DFT results

| Crystal | Space group | Theory | Result |
|---|---|---|---|
| L12 HfPt3 | Pm-3m, no. 221 | HSE06 | unit-cell volume (4 atoms) 63.66 Å³ |
| BaCeN2 | P63/mmc, no. 194 | r2SCAN | unit-cell volume (8 atoms) 147.4 Å³; volume per atom 18.43 Å³ |
| As2OS2 | Cmc21, no. 36 | MACE-MPA-0+D3(BJ) (machine-learned potential) | unit-cell volume 381.6 Å³; number of atoms in the cell 20 |
| Ca3RhO6 | Fm-3m, no. 225 | AM05 | unit-cell volume 528.8 Å³; number of atoms in the cell 40 |
| MgHfZr3N5 | Cm, no. 8 | MACE-MPA-0 (machine-learned potential) | unit-cell volume (20 atoms) 235.3 Å³ |
| Sr4Zn | I4/m, no. 87 | PET-OMAD-S (machine-learned potential) | unit-cell volume 422.9 Å³; number of atoms in the cell 10 |
| hafnium digermanide | Fddd, no. 70 | rev-vdW-DF2 | unit-cell volume (Z = 8) 436.6 Å³ |
| Rb2GeBr2F4 | I4/mmm, no. 139 | optB86b-vdW | unit-cell volume 391.7 Å³; number of formula units Z 2; volume per atom 21.76 Å³ |
| Th2NBiO | I-4m2, no. 119 | PBEsol | unit-cell volume 210.8 Å³; number of atoms in the cell 10 |
| Ba6Ag3O | Cmc21, no. 36 | r2SCAN | unit-cell volume 1680 Å³; number of atoms in the cell 40; volume per atom 42.00 Å³ |
| Na2MnN2 | P-3m1, no. 164 | SevenNet-l3i5 (machine-learned potential) | unit-cell volume (Z = 1) 71.54 Å³ |
| HfO(ClO2)2 | C2/m, no. 12 | r2SCAN | unit-cell volume 635.5 Å³; number of atoms in the cell 32; volume per atom 19.86 Å³ |